HSE06 + spin-orbit coupling predicts that valence-band holes in Ca2Ba2P2S in I4/mmm has a Seebeck coefficient at 900 K and a carrier concentration of 1e+18 cm⁻³ of 658 μV K⁻¹, a Seebeck coefficient at 900 K and a carrier concentration of 1e+19 cm⁻³ of 498 μV K⁻¹, a Seebeck coefficient at 900 K and a carrier concentration of 1e+20 cm⁻³ of 302 μV K⁻¹ and a Seebeck coefficient at 900 K and a carrier concentration of 1e+21 cm⁻³ of 129 μV K⁻¹.

r2SCAN + spin-orbit coupling gives valence-band holes in cubic GeSe (remark: The undoped crystal's own electrons and holes change the coefficient by 10 μV/K or more up to 10¹⁸ per cm³ at 300 K, up to 10¹⁹ at 600 K and up to 10¹⁹ at 900 K, and the second set's often at heavier doping and lower temperature too. Those values hang on the gap, and on giving electrons and holes the same relaxation time. r2SCAN usually makes a gap too narrow. HSE06 gives these bands a gap of 0.14 eV) a Seebeck coefficient at 900 K and a carrier concentration of 1e+18 cm⁻³ of 34 μV K⁻¹, a Seebeck coefficient at 900 K and a carrier concentration of 1e+19 cm⁻³ of 78 μV K⁻¹ and a Seebeck coefficient at 900 K and a carrier concentration of 1e+20 cm⁻³ of 155 μV K⁻¹.

HSE06 + spin-orbit coupling gives electrons as charge carriers in barium phosphide (BaP3) in P21/c a Seebeck coefficient at 900 K and a carrier concentration of 1e+18 cm⁻³ of -770 μV K⁻¹, a Seebeck coefficient at 900 K and a carrier concentration of 1e+19 cm⁻³ of -572 μV K⁻¹, a Seebeck coefficient at 900 K and a carrier concentration of 1e+20 cm⁻³ of -374 μV K⁻¹ and a Seebeck coefficient at 900 K and a carrier concentration of 1e+21 cm⁻³ of -179 μV K⁻¹.

HSE06 + spin-orbit coupling gives valence-band holes in strontium tantalum nitride (Sr2TaN3) in C2/c a Seebeck coefficient at 900 K and a carrier concentration of 1e+18 cm⁻³ of 784 μV K⁻¹, a Seebeck coefficient at 900 K and a carrier concentration of 1e+19 cm⁻³ of 585 μV K⁻¹, a Seebeck coefficient at 900 K and a carrier concentration of 1e+20 cm⁻³ of 387 μV K⁻¹ and a Seebeck coefficient at 900 K and a carrier concentration of 1e+21 cm⁻³ of 191 μV K⁻¹.

r2SCAN + spin-orbit coupling gives electrons as charge carriers in SiO2 in P6222 a Seebeck coefficient at 900 K and a carrier concentration of 1e+18 cm⁻³ of -554 μV K⁻¹, a Seebeck coefficient at 900 K and a carrier concentration of 1e+19 cm⁻³ of -357 μV K⁻¹ and a Seebeck coefficient at 900 K and a carrier concentration of 1e+20 cm⁻³ of -172 μV K⁻¹.

HSE06 + spin-orbit coupling gives electrons as charge carriers in barium hafnium oxide (Ba6HfO8) in Fm-3m a Seebeck coefficient at 900 K and a carrier concentration of 1e+18 cm⁻³ of -609 μV K⁻¹, a Seebeck coefficient at 900 K and a carrier concentration of 1e+19 cm⁻³ of -412 μV K⁻¹, a Seebeck coefficient at 900 K and a carrier concentration of 1e+20 cm⁻³ of -233 μV K⁻¹ and a Seebeck coefficient at 900 K and a carrier concentration of 1e+21 cm⁻³ of -128 μV K⁻¹.

r2SCAN + spin-orbit coupling predicts that electrons as charge carriers in MgCaLiSiN3 in C2/m has a Seebeck coefficient at 900 K and a carrier concentration of 1e+18 cm⁻³ of -712 μV K⁻¹, a Seebeck coefficient at 900 K and a carrier concentration of 1e+19 cm⁻³ of -513 μV K⁻¹, a Seebeck coefficient at 900 K and a carrier concentration of 1e+20 cm⁻³ of -317 μV K⁻¹ and a Seebeck coefficient at 900 K and a carrier concentration of 1e+21 cm⁻³ of -136 μV K⁻¹.

r2SCAN + spin-orbit coupling predicts that valence-band holes in Li8SiO6 in P63cm (remark: The holes are so heavy that they may hop rather than move in bands, which the calculation assumes) has a Seebeck coefficient at 900 K and a carrier concentration of 1e+18 cm⁻³ of 890 μV K⁻¹, a Seebeck coefficient at 900 K and a carrier concentration of 1e+19 cm⁻³ of 692 μV K⁻¹, a Seebeck coefficient at 900 K and a carrier concentration of 1e+20 cm⁻³ of 493 μV K⁻¹ and a Seebeck coefficient at 900 K and a carrier concentration of 1e+21 cm⁻³ of 294 μV K⁻¹.

r2SCAN + spin-orbit coupling gives holes in Y3Au3Sb4 in I-43d (remark: The undoped crystal's own electrons and holes change the coefficient by 10 μV/K or more up to 10¹⁸ per cm³ at 600 K and up to 10¹⁹ at 900 K, and the second set's often at heavier doping and lower temperature too. Those values, of which some even have their sign reversed, hang on the gap, and on giving electrons and holes the same relaxation time. r2SCAN usually makes a gap too narrow. HSE06 gives these bands a gap of 0.86 eV) a Seebeck coefficient at 900 K and a carrier concentration of 1e+18 cm⁻³ of -250 μV K⁻¹, a Seebeck coefficient at 900 K and a carrier concentration of 1e+19 cm⁻³ of 251 μV K⁻¹, a Seebeck coefficient at 900 K and a carrier concentration of 1e+20 cm⁻³ of 347 μV K⁻¹ and a Seebeck coefficient at 900 K and a carrier concentration of 1e+21 cm⁻³ of 153 μV K⁻¹.

r2SCAN + spin-orbit coupling gives holes in RbLiSO4 in P21/c (remark: The holes are so heavy that they may hop rather than move in bands, which the calculation assumes) a Seebeck coefficient at 900 K and a carrier concentration of 1e+18 cm⁻³ of 873 μV K⁻¹, a Seebeck coefficient at 900 K and a carrier concentration of 1e+19 cm⁻³ of 675 μV K⁻¹, a Seebeck coefficient at 900 K and a carrier concentration of 1e+20 cm⁻³ of 476 μV K⁻¹ and a Seebeck coefficient at 900 K and a carrier concentration of 1e+21 cm⁻³ of 278 μV K⁻¹.

HSE06 + spin-orbit coupling gives valence-band holes in lanthanum aluminum telluride (LaAlTe2) in Pm a Seebeck coefficient at 900 K and a carrier concentration of 1e+18 cm⁻³ of 246 μV K⁻¹, a Seebeck coefficient at 900 K and a carrier concentration of 1e+19 cm⁻³ of 306 μV K⁻¹ and a Seebeck coefficient at 900 K and a carrier concentration of 1e+20 cm⁻³ of 161 μV K⁻¹.

HSE06 + spin-orbit coupling gives electrons in SnGe3O8 in Immm a Seebeck coefficient at 900 K and a carrier concentration of 1e+18 cm⁻³ of -463 μV K⁻¹, a Seebeck coefficient at 900 K and a carrier concentration of 1e+19 cm⁻³ of -269 μV K⁻¹ and a Seebeck coefficient at 900 K and a carrier concentration of 1e+20 cm⁻³ of -104 μV K⁻¹.

r2SCAN + spin-orbit coupling gives electrons as charge carriers in C8H8BF2LiN2O4 in P21/m (remark: The electrons are so heavy that they may hop rather than move in bands, which the calculation assumes) a Seebeck coefficient at 900 K and a carrier concentration of 1e+18 cm⁻³ of -769 μV K⁻¹, a Seebeck coefficient at 900 K and a carrier concentration of 1e+19 cm⁻³ of -570 μV K⁻¹, a Seebeck coefficient at 900 K and a carrier concentration of 1e+20 cm⁻³ of -371 μV K⁻¹ and a Seebeck coefficient at 900 K and a carrier concentration of 1e+21 cm⁻³ of -162 μV K⁻¹.

HSE06 + spin-orbit coupling gives electrons as charge carriers in FeSi-type RuGe a Seebeck coefficient at 900 K and a carrier concentration of 1e+18 cm⁻³ of 41 μV K⁻¹, a Seebeck coefficient at 900 K and a carrier concentration of 1e+19 cm⁻³ of 9 μV K⁻¹, a Seebeck coefficient at 900 K and a carrier concentration of 1e+20 cm⁻³ of -236 μV K⁻¹ and a Seebeck coefficient at 900 K and a carrier concentration of 1e+21 cm⁻³ of -255 μV K⁻¹.

r2SCAN + spin-orbit coupling gives electrons as charge carriers in barium strontium calcium telluride (Ba2SrCaTe4) in P2/m a Seebeck coefficient at 900 K and a carrier concentration of 1e+18 cm⁻³ of -633 μV K⁻¹, a Seebeck coefficient at 900 K and a carrier concentration of 1e+19 cm⁻³ of -435 μV K⁻¹, a Seebeck coefficient at 900 K and a carrier concentration of 1e+20 cm⁻³ of -243 μV K⁻¹ and a Seebeck coefficient at 900 K and a carrier concentration of 1e+21 cm⁻³ of -88 μV K⁻¹.

r2SCAN + spin-orbit coupling gives holes in SrSc2O4 in Cmcm a Seebeck coefficient at 900 K and a carrier concentration of 1e+18 cm⁻³ of 854 μV K⁻¹, a Seebeck coefficient at 900 K and a carrier concentration of 1e+19 cm⁻³ of 656 μV K⁻¹, a Seebeck coefficient at 900 K and a carrier concentration of 1e+20 cm⁻³ of 458 μV K⁻¹ and a Seebeck coefficient at 900 K and a carrier concentration of 1e+21 cm⁻³ of 261 μV K⁻¹.

HSE06 + spin-orbit coupling gives electrons in Bi2Al4O9 in Pbam a Seebeck coefficient at 900 K and a carrier concentration of 1e+18 cm⁻³ of -600 μV K⁻¹, a Seebeck coefficient at 900 K and a carrier concentration of 1e+19 cm⁻³ of -402 μV K⁻¹, a Seebeck coefficient at 900 K and a carrier concentration of 1e+20 cm⁻³ of -215 μV K⁻¹ and a Seebeck coefficient at 900 K and a carrier concentration of 1e+21 cm⁻³ of -83 μV K⁻¹.

r2SCAN + spin-orbit coupling gives valence-band holes in luzonite-type Ga3InP4 a Seebeck coefficient at 900 K and a carrier concentration of 1e+18 cm⁻³ of 689 μV K⁻¹, a Seebeck coefficient at 900 K and a carrier concentration of 1e+19 cm⁻³ of 491 μV K⁻¹, a Seebeck coefficient at 900 K and a carrier concentration of 1e+20 cm⁻³ of 296 μV K⁻¹ and a Seebeck coefficient at 900 K and a carrier concentration of 1e+21 cm⁻³ of 123 μV K⁻¹.

r2SCAN + spin-orbit coupling gives electrons as charge carriers in pyrite-type ZnO2 a Seebeck coefficient at 900 K and a carrier concentration of 1e+18 cm⁻³ of -845 μV K⁻¹, a Seebeck coefficient at 900 K and a carrier concentration of 1e+19 cm⁻³ of -646 μV K⁻¹, a Seebeck coefficient at 900 K and a carrier concentration of 1e+20 cm⁻³ of -448 μV K⁻¹ and a Seebeck coefficient at 900 K and a carrier concentration of 1e+21 cm⁻³ of -248 μV K⁻¹.